First-principles data

Hf2Ag (I4/mmm, tetragonal)
functional: r²SCAN
G: 57.9 GPa
modulus of elasticity: 150 GPa
Poisson's coefficient ν: 0.29
density: 12.6 g/cm3
bulk modulus: 121 GPa
universal anisotropy index A^U: 0.72

Ta9Ir8AuGa2Ge7 (Imm2, orthorhombic)
functional: r²SCAN
G: 82 GPa
modulus of elasticity: 217 GPa

ScTiSnN (P-3m1, trigonal)
functional: r²SCAN
G: 86.1 GPa
modulus of elasticity: 212 GPa
Poisson's coefficient ν: 0.23
density: 5.98 g/cm3
bulk modulus: 132 GPa
universal anisotropy index A^U: 0.03

Y2Co2Te (P63/mmc, hexagonal)
functional: r²SCAN
G: 42.9 GPa
modulus of elasticity: 110 GPa
Poisson's coefficient ν: 0.28
density: 6.29 g/cm3
bulk modulus: 82.6 GPa
universal anisotropy index A^U: 0.03

AgCd2AlS4 (I-4, tetragonal)
functional: r²SCAN
G: 19 GPa
modulus of elasticity: 52 GPa

Ti4VIr3 (I4/mmm, tetragonal)
functional: r²SCAN
G: 83.6 GPa
modulus of elasticity: 223 GPa
Poisson's coefficient ν: 0.33
density: 11.6 g/cm3
bulk modulus: 220 GPa

BaMnF4 (Cmc21)
functional: r2SCAN+U
G: 23.6 GPa
modulus of elasticity: 62.4 GPa
Poisson's coefficient ν: 0.32
density: 4.66 g/cm3
bulk modulus: 53.5 GPa
universal anisotropy index A^U: 1.0
measured: density 4.634 g/cm³ (X-ray density)

ScMnGe (P4/nmm, tetragonal)
functional: r²SCAN
G: 62.7 GPa
modulus of elasticity: 152 GPa
Poisson's coefficient ν: 0.21
density: 5.47 g/cm3
bulk modulus: 88.4 GPa
universal anisotropy index A^U: 0.36

Ba3SrNb2O9 (P63/m, hexagonal)
functional: r²SCAN
G: 38.8 GPa
modulus of elasticity: 102 GPa
Poisson's coefficient ν: 0.31
density: 5.56 g/cm3
bulk modulus: 87.0 GPa
universal anisotropy index A^U: 0.22

palmierite-type Ba3Nb2O8 (R-3m, rhombohedral)
functional: r2SCAN+rVV10
G: 29 GPa
modulus of elasticity: 79 GPa

CuGa3As2Te2 (P-4m2, tetragonal)
functional: r²SCAN
G: 36 GPa
modulus of elasticity: 90 GPa

Na2Ba2FeTi3Si4O18 (P1, triclinic)
functional: r2SCAN+U
G: 53 GPa
modulus of elasticity: 135 GPa

TiNi5Al2 (I4/mmm)
functional: r²SCAN
G: 85.2 GPa
modulus of elasticity: 223 GPa
Poisson's coefficient ν: 0.31
density: 7.07 g/cm3
bulk modulus: 192 GPa
universal anisotropy index A^U: 2.4

CaY2AlN (P4/mmm)
functional: r²SCAN
G: 65.4 GPa
modulus of elasticity: 155 GPa
Poisson's coefficient ν: 0.18
density: 3.89 g/cm3
bulk modulus: 80.6 GPa
universal anisotropy index A^U: 0.06

AuTaO4 (C2/c, monoclinic)
functional: r2SCAN+rVV10
G: 52 GPa
modulus of elasticity: 128 GPa

Ba4CoTaO8 (Cmmm)
functional: r2SCAN+U
G: 49.2 GPa
modulus of elasticity: 127 GPa
Poisson's coefficient ν: 0.29
density: 6.87 g/cm3
bulk modulus: 101 GPa
universal anisotropy index A^U: 0.22

Sr2Pt2Au (Immm, orthorhombic)
functional: r²SCAN
G: 29.7 GPa
modulus of elasticity: 79.6 GPa
Poisson's coefficient ν: 0.34
density: 10.6 g/cm3
bulk modulus: 80.9 GPa
universal anisotropy index A^U: 0.69

DyNiCuSi2 (P4/nmm, tetragonal)
functional: r²SCAN
G: 77 GPa
modulus of elasticity: 194 GPa

CaIrGa6 (P4/mmm)
functional: r²SCAN
G: 31.9 GPa
modulus of elasticity: 84.9 GPa
Poisson's coefficient ν: 0.33
density: 7.24 g/cm3
bulk modulus: 82.4 GPa
universal anisotropy index A^U: 0.20

CrMnNi6 (P4/mmm, tetragonal)
functional: r²SCAN
G: 105 GPa
modulus of elasticity: 266 GPa
Poisson's coefficient ν: 0.27
density: 8.62 g/cm3
bulk modulus: 195 GPa
universal anisotropy index A^U: 0.86

CaMgIn6 (P-6m2)
functional: r²SCAN
G: 6.7 GPa
modulus of elasticity: 19.0 GPa
Poisson's coefficient ν: 0.43
density: 6.20 g/cm3
bulk modulus: 42.0 GPa
universal anisotropy index A^U: 0.11

Tm5Si2Sb2 (Cmce, orthorhombic)
functional: r²SCAN
G: 43.3 GPa
modulus of elasticity: 107 GPa
Poisson's coefficient ν: 0.24
density: 8.56 g/cm3
bulk modulus: 68.6 GPa
universal anisotropy index A^U: 0.47

V3B4 (Immm, orthorhombic)
functional: r²SCAN
G: 249 GPa
modulus of elasticity: 583 GPa

B1 yttrium monocarbide
functional: r²SCAN
G: 66.1 GPa
modulus of elasticity: 169 GPa